{"compound": "Ag2Ge3", "space_group": "P63/mmc, no. 194", "method": "PBEsol", "density of states within about 0.2 eV of the Fermi energy [states/eV per atom]": 0.441}